DFT results

Within HSE06 hybrid DFT, Cd_Ga or Cd_In at the In0.25Ga0.75N/GaN(0001) interface (2.85×10¹⁴ per cm²) (remark: a nearly equal site gives another shift) is found to have an interfacial segregation energy relative to bulk GaN of -0.21 eV, an interfacial segregation energy relative to bulk In0.25Ga0.75N of 0.05 eV, a dopant energy in bulk In0.25Ga0.75N relative to bulk GaN of -0.26 eV and a shift of the VBO and CBO (In0.25Ga0.75N − GaN) of 0.30 eV. RbH3P2O6 (P-1) was studied in HSE06 hybrid DFT, where its computed bandgap energy equals 7.33 eV. Within HSE06 with spin–orbit coupling, holes in the valence band of CaAg4F6 (P1) (remark: The holes are so heavy that they may hop rather than move in bands, which the calculation assumes) is found to have a Seebeck coefficient S at T = 300 K and doping concentration 1e+18 cm⁻³ of 774 μV/K, a Seebeck coefficient S at T = 300 K and doping concentration 1e+19 cm⁻³ of 575 μV/K, a Seebeck coefficient S at T = 300 K and doping concentration 1e+20 cm⁻³ of 377 μV/K and a Seebeck coefficient S at T = 300 K and doping concentration 1e+21 cm⁻³ of 179 μV/K. Within r²SCAN+rVV10, FrPbBiCl6 (P312) is found to have a volume per atom of 38.6 Å³ per atom. barium aluminum niobate (Fm-3m) was studied in DFT (PBEsol), where its E_f equals -3.11 eV/atom. Within r2SCAN meta-GGA, MgTiIrIn (F-43m) is found to have a shear modulus of elasticity of 45.0 GPa, a Young's modulus E of 122 GPa, a Poisson's coefficient ν of 0.36, a D_calc of 9.50 g/cm3, an inverse volume compressibility of 147 GPa and an elastic anisotropy (universal index) of 2.9. Y2Ga12Al (P4/nbm) was studied in r2SCAN meta-GGA, where its principal EFG component V_zz at the Y site equals 2.16 ×10²¹ V/m², its asymmetry parameter of the electric field gradient at Y equals 0.71, its principal EFG component V_zz at the Al site equals -0.76 ×10²¹ V/m², its asymmetry parameter of the electric field gradient at Al equals 0.00, its magnitude of the Al quadrupole coupling constant equals 2.70 MHz and its frequency of the uppermost Al NQR line equals 0.809 MHz. Hf2ZrPd4P4 (Pm) was studied in HSE06 hybrid DFT, where its computed bandgap energy equals 0.00 eV. Within r2SCAN meta-GGA, Mg5RhIn2 (Amm2) is found to have a density of states within about 0.4 eV of the Fermi energy of 0.291 states/eV per atom and an excess enthalpy over a mechanical mixture of P63/mmc Rh3In and P63/mmc Mg3In of -105.6 meV/atom. Within diffusion Monte Carlo on cohesion (with LDA's fixed nodes, against r²SCAN), Mg2AsN3 (Cmc21) is found to have a ΔE_coh (DMC − DFT) of 0.02 eV/atom. Within r2SCAN meta-GGA, CuTaF6 (I4/m) is found to have an n-type DOS effective mass of 35 m₀, a conduction-band effective DOS at 300 K of 5.1e+21 cm^-3, an energy of the next conduction band above the lowest one of 0.00 eV, a m_h* of 6.6 m₀, a hole DOS effective mass of 24 m₀ and a valence-band effective DOS at 300 K of 2.9e+21 cm^-3. zinc(II) acetate dihydrate (C2/c) was studied in r²SCAN+rVV10, where its shortest H–O distance equals 0.99 Å, its shortest H–C distance equals 1.09 Å, its shortest C–O distance equals 1.27 Å and its shortest Zn–O distance equals 2.00 Å.